Computed values

scandium orthoniobate (space group P-42₁m) by r2SCAN meta-GGA => mass per unit volume 4.71 g/cc, cohesive energy 6.97 eV atom⁻¹
titanium technetium carbide Ti₄Tc₂C₅ (space group P-3m1) by r2SCAN meta-GGA => mass per unit volume 6.46 g/cc, cohesive energy 7.04 eV atom⁻¹, D(EF) 0.271 per eV per atom
silver vanadium oxide Ag₃V₃O₈ (space group P-3) by DFT (PBE) => mass per unit volume 5.21 g/cc, energy relative to the most stable decomposition products 182 meV per atom, cohesive energy 5.06 eV atom⁻¹, D(EF) 0.53 per eV per atom
nickel zirconium sulfide NiZr₂S₄ (space group Cm) by r2SCAN meta-GGA => mass per unit volume 4.53 g/cc, energy relative to the most stable decomposition products -18 meV per atom, cohesive energy 5.55 eV atom⁻¹
NbS₂ICl (space group P-1) by optB86b-vdW => mass per unit volume 4.25 g/cc, energy relative to the most stable decomposition products 6 meV per atom
rhenium(IV) fluoride (space group I4/mmm) by r2SCAN+rVV10 => mass per unit volume 7.29 g/cc, cohesive energy 4.48 eV atom⁻¹ [expt.: ReF4 (phase not stated): density = 7.49 g/cm³]
alpha-sodium aluminum dioxide (space group R-3m) by DFT (PBEsol) => mass per unit volume 3.584 g/cc, average nearest-neighbor distance ⟨dNN⟩ 2.040 angstrom, cell parameter a 2.875 angstrom, lattice parameter c 15.92 angstrom, avg. NN distance at the Na site (6 neighbors) 2.339 angstrom [expt.: density = 3.61 g/cm³ (α-NaFeO2 type, high-pressure form, synthesised at 110 kbar and 900 C), a = 2.868, c = 15.88 Å (α-NaFeO2 type)]
sodium tungsten oxide Na₄WO₅ (space group C2/m) by DFT (PBE) => mass per unit volume 4.75 g/cc, energy relative to the most stable decomposition products 6 meV per atom, cohesive energy 4.81 eV atom⁻¹
Gd-Be compound GdBe₂ (space group Fd-3m) by r2SCAN+rVV10 => mass per unit volume 6.39 g/cc, energy relative to the most stable decomposition products 228 meV per atom, cohesive energy 3.93 eV atom⁻¹, D(EF) 0.36 per eV per atom
potassium silver bromide KAgBr₄ (space group P2₁/c) by r2SCAN+rVV10 => mass per unit volume 4.21 g/cc, cohesive energy 2.46 eV atom⁻¹
lithium niobium selenide Li₃NbSe₄ (space group Pmn2₁) by r2SCAN+rVV10 => mass per unit volume 3.59 g/cc, energy relative to the most stable decomposition products 59 meV per atom, cohesive energy 3.94 eV atom⁻¹
sodium cobalt aluminum oxide Na₇Co₃Al₄O₁₄ (space group C2/m) by r2SCAN+rVV10 => mass per unit volume 4.29 g/cc, energy relative to the most stable decomposition products 3 meV per atom, cohesive energy 5.10 eV atom⁻¹
H₃B₇O₆S₃ (space group R3) by DFT (PBE) => mass per unit volume 0.75 g/cc, energy relative to the most stable decomposition products 55 meV per atom, cohesive energy 5.44 eV atom⁻¹
lithium monophosphide (space group Pna2₁) by r2SCAN meta-GGA => mass per unit volume 1.67 g/cc, energy relative to the most stable decomposition products 60 meV per atom, cohesive energy 3.03 eV atom⁻¹ [expt.: LiP (LiAs type, P21/c): density = 2.022 g/cm³ (single crystal, X-ray density, X-ray diffraction)]
Dy-Mg compound DyMg₇ (space group Pmmn) by DFT (PBE) => mass per unit volume 2.88 g/cc, energy relative to the most stable decomposition products 0 meV per atom, D(EF) 0.48 per eV per atom
cesium chromium chloride Cs₂CrCl₅ (space group P4/mmm) by r2SCAN+U => mass per unit volume 3.05 g/cc, energy relative to the most stable decomposition products 27 meV per atom